## Pb2BaS3 (Immm)
r2SCAN with spin–orbit coupling results
hole-band spin splitting: 0.00 meV
valence-band spin-splitting constant: 0.00 eV Å
CB spin splitting: 0.00 meV
spin-splitting strength α in the conduction band: 0.00 eV Å